Task: estimate the r2SCAN+D3 result for EuTe [P63/mmc].
Answer: cell volume 172.3 Å³ and number of formula units Z 2

Task: estimate the PET-OMAD-S (machine-learned potential) result for K2NaBiF6 [P4/mmm].
Answer: cell volume 187.1 Å³ and number of atoms in the cell 10

Task: estimate the PET-OMat-S (machine-learned potential) result for MnNiCu₂ [I4̄m2, tetragonal].
Answer: unit cell volume (Z = 2) 95.53 Å³

Task: estimate the SOGGA11 result for Cu₆AsN [Fm3̄m, cubic].
Answer: unit cell volume 610.2 Å³, number of atoms in the cell 32 and volume per atom 19.07 Å³

Task: estimate the DFT-r2SCAN result for Y₂NiSi₃ [P6/mmm, hexagonal].
Answer: cell volume V (12 atoms) 221.4 Å³

Task: estimate the DFT (LDA) result for LiAgAuSn [F-43m].
Answer: volume of the unit cell (Z = 4) 272.1 Å³

Task: estimate the PBE+U result for BaVF₅ [Pmma, orthorhombic].
Answer: cell volume 223.6 Å³ and number of atoms in the cell 14

Q: What does DFT-r2SCAN give for Ba3Ga2GeSi [Imm2]?
A: The unit cell volume is 432.7 Å³, the number of formula units Z is 2 and the volume per atom is 30.91 Å³.

Q: What does DFT-PBEsol give for UCo2Si2 [Fmmm]?
A: The unit cell volume is 278.6 Å³ and the number of atoms in the cell is 20.

Q: What does DFT-r2SCAN give for HoRu₂P₂ [I4/mmm, tetragonal]?
A: The volume of the conventional unit cell is 154.0 Å³ and the number of atoms in the cell is 10.

Task: estimate the r2SCAN+D3(BJ)-ATM result for C₇H₄BrNO [P2₁, monoclinic].
Answer: conventional cell volume 324.7 Å³ and number of formula units Z 2

Q: What does r2SCAN+rVV10 give for LiCa₂BiSe₄ [Pm, monoclinic]?
A: The unit-cell volume is 202.7 Å³ and the number of formula units Z is 1.